Formula & Symmetry & Theory & Result & measured \\
\hline
Ac2OsTe & Fm-3m & r2SCAN & mass density 10.83 g/cm^3; ΔE vs. competing phases 623 meV atom⁻¹; crystal binding energy relative to isolated atoms 4.65 eV per atom; electronic density of states at the Fermi level N(E$_{F}$) 0.30 per eV per atom & - \\
Li$_{2}$RhSb & F$\bar{4}$3m, No. 216 & r2SCAN & mass density 6.56 g/cm^3; ΔE vs. competing phases 80 meV atom⁻¹; crystal binding energy relative to isolated atoms 3.38 eV per atom; electronic density of states at the Fermi level N(E$_{F}$) 0.44 per eV per atom & - \\
Ta2NbWCo2 & Fmm2 & r2SCAN & mass density 13.99 g/cm^3; ΔE vs. competing phases 68 meV atom⁻¹; crystal binding energy relative to isolated atoms 6.71 eV per atom; electronic density of states at the Fermi level N(E$_{F}$) 0.79 per eV per atom & - \\
Nd$_{3}$Lu$_{4}$Mg$_{13}$ & P4mm, No. 99 & r2SCAN & mass density 4.68 g/cm^3; ΔE vs. competing phases 28 meV atom⁻¹ & - \\
MnICl & Pmmn, No. 59 & r2SCAN+rVV10 & mass density 4.05 g/cm^3; ΔE vs. competing phases 57 meV atom⁻¹; crystal binding energy relative to isolated atoms 3.26 eV per atom & - \\
Cs2YIO6 & Fm-3m & PBE & mass density 6.06 g/cm^3; ΔE vs. competing phases 109 meV atom⁻¹; crystal binding energy relative to isolated atoms 4.06 eV per atom & - \\
K$_{2}$Mn$_{3}$S$_{4}$ & P2/c, No. 13 & r2SCAN & mass density 2.92 g/cm^3; ΔE vs. competing phases -48 meV atom⁻¹; crystal binding energy relative to isolated atoms 3.88 eV per atom & K2Mn3S4 (orthorhombic): density = 2.83 g/cm³ (single crystal, X-ray) \\
NaMnWCl$_{6}$ & R3, No. 146 & r2SCAN+U & mass density 3.64 g/cm^3; ΔE vs. competing phases 44 meV atom⁻¹ & - \\